First-principles data

Crystal, Space group, Theory, Net moment [μB/formula unit]
CaTa₂B₆, P6/mmm, PBE, 0.00